Simulation summary

Crystal & Functional & Areal energy density of the interface [J m⁻²] \\
\hline
Zr in contact with F-terminated diamond(001) & r2SCAN & -2.48 \\
Er in contact with InAlAs$_{2}$(001) & r2SCAN & -2.98 \\
ScRh on AlGaN2(10-10) & r2SCAN & 0.35 \\
Nb$_{2}$AlC in contact with ZnO(000$\bar{1}$) & r2SCAN & -4.09 \\
ZrRu2 on GaP(110) & r2SCAN & 0.23 \\
TaCr$_{2}$ in contact with α-Ga$_{2}$O$_{3}$(0001) & r2SCAN & -1.74 \\
NbAl$_{3}$ in contact with Si(110) & r2SCAN & 1.28 \\
RhTe in contact with 4H-SiC(0001) & r2SCAN & 1.06 \\
Ta5Si3 on Si(001), with segregated Ba & r2SCAN & 1.31 \\
Ti$_{2}$AlC in contact with BAs(110) & r2SCAN & -0.09 \\
V3Si on Si(111), with segregated Ca & r2SCAN & 0.53 \\
Ti in contact with Si(110) & r2SCAN & -1.31 \\
Cd on InP(110) & r2SCAN & 0.518 \\